DFT results

r2SCAN gives europium-intercalated graphite (EuC₆) a net magnetization of 0.00 μ_B/atom.

r2SCAN gives Cs₂KYbF₆ (Fm3̄m, no. 225) a net magnetization of 0.10 μ_B/atom.

PBEsol predicts that TmGaAl (P6̄m2, no. 187) (remark: 4f moments left out) has a net magnetization of 0.00 μ_B/atom.

Experimentally, TiCoSn (F-43m) has a saturation moment per atom of 0.119 μB (C1_b half-Heusler). r2SCANh predicts that TiCoSn (F-43m) has a net magnetization of 0.29 μ_B/atom.

r2SCAN+U predicts that BeNiO2 (Fdd2) has a net magnetization of 0.50 μ_B/atom.

r2SCAN predicts that PtGaO2 (P63/mmc) has a net magnetization of 0.00 μ_B/atom.

r2SCAN+U gives AgCu₂PdF₈ (C2/m, no. 12) a net magnetization of 0.06 μ_B/atom.

r2SCAN predicts that Hf₃TiNi₄Ge₄ (P4̄3m, no. 215) has a net magnetization of 0.00 μ_B/atom.

LDA predicts that Sn₂MnSe₃S₃ (Cm, no. 8) (+0.5% biaxial strain in the (001) plane) has a net magnetization of 0.33 μ_B/atom.

r2SCAN predicts that Sc₄FeIn (C2/c, no. 15) has a net magnetization of 0.17 μ_B/atom.

r2SCAN gives Hf₁₀MnSb₅ (I422, no. 97) a net magnetization of 0.00 μ_B/atom.

r2SCAN predicts that Fe₁₃Ga₃ (Amm2, no. 38) has a net magnetization of 2.11 μ_B/atom.

r2SCAN+rVV10 predicts that GaBP2 (I-42d) has a net magnetization of 0.00 μ_B/atom.

r2SCAN+rVV10 gives Ag₃PuCl₆ (R3̄, no. 148) a net magnetization of 0.50 μ_B/atom.

HSE06 predicts that Mn₂Pt₃Ni₃ (Cm, no. 8) (remark: not the ground state) has a net magnetization of 1.44 μ_B/atom.

r2SCAN+rVV10 predicts that Ag3OsF8 (P2) has a net magnetization of 0.00 μ_B/atom.